DFT results

P63/mmc Ru2B3(10-12) on I4/mmm Rb2HgO2(110) was studied in r²SCAN+rVV10 (remark: this method failed a lab check: work of separation), where its work of separation equals 1.59 J/m². Within r²SCAN+rVV10, BP(110) grown on InGaP<sub>2</sub>(112) [zincblende (110)] is found to have a work of separation of 1.65 J/m², a shortest distance across of 1.96 Å and an interface dipole of 0.820 eV.